{"formula": "MgTiIrGa", "sg": "F-43m", "xc": "hybrid DFT (HSE06)", "calculated bandgap [eV]": 0.00}
{"formula": "BaPdNiAl", "sg": "R3m", "xc": "DFT (PBEsol)", "calculated bandgap [eV]": 0.00}
{"formula": "Ti2SnSe6", "sg": "P-31m", "case": "+3.6% shear strain between [11-20] and [1-100]", "xc": "DFT (LDA)", "calculated bandgap [eV]": 0.00}
{"formula": "AlB2-type MoB2", "case": "biaxial ε_∥ = +1.5%, (11-20) plane", "xc": "hybrid DFT (HSE06)", "calculated bandgap [eV]": 0.00, "lab value": "unstrained MoB2 (hexagonal, P6/mmm): band gap = 0 eV (metallic, no gap)"}
{"formula": "Ca2Cu2SbP", "sg": "P-6m2", "xc": "hybrid DFT (HSE06)", "calculated bandgap [eV]": 0.18}
{"formula": "LaCoIr", "sg": "Imma", "case": "at 10 GPa", "xc": "DFT (LDA)", "calculated bandgap [eV]": 0.00}
{"formula": "HfZr2GeO8", "sg": "P-42m", "xc": "RS-DDH", "calculated bandgap [eV]": 5.99}
{"formula": "Ag2ZnGeSe4", "sg": "I-42m", "xc": "HSE12s", "calculated bandgap [eV]": 0.98}